Computed values

Mo₄WNb₂ [Fmm2, No. 42] (+2.4% axial strain in the [010] direction) was studied in r2SCAN, where its longest distance from W to its first shell of neighbours equals 3.257 Å and its mean transverse strain equals -0.780 %.